First-principles data

Formula; Space group; Functional; Result
Ag6GeSO8; I41/amd; SevenNet-l3i5 (machine-learned potential); energy of formation -0.74 eV per atom
Zr3SnB; Cmcm; r²SCAN; "plasma frequency 3.78 eV; rms Fermi velocity 4.56 ×10⁵ m/s; resistivity times mean free path 16.1 ×10⁻¹⁶ Ω m²; lowest plasma frequency 2.71 eV; highest plasma frequency 5.30 eV; resistivity times mean free path along best axis 8.42 ×10⁻¹⁶ Ω m²"
Au4AlSn5; C2/m; r²SCAN; "colour CIELAB (L*) 87; colour CIELAB (a*) 0.00; colour CIELAB (b*) 1; colour CIELAB (C*) 1"
hexagonal GdInO3(11-20)/orthorhombic BaPdS2(110) interface; -; r2SCAN+rVV10; "work of separation 0.63 J/m²; shortest distance across 2.50 Å; interface dipole 0.51 eV"
Cs2GdScSe4; P-3m1; HSE; calculated least direct gap 2.44 eV
YCu3Co4O12; Im-3; r2SCAN+U; mean electron mass 2.30 electron masses
Li4CoF7; Imm2; HSE; calculated least direct gap 4.15 eV
Ca2Co12P7; P-6; r²SCAN; "shear modulus 110 GPa; Young's modulus 275 GPa; Poisson ratio 0.25; density 6.72 g/cm³; hydrostatic bulk modulus 182 GPa; universal anisotropy index 0.06"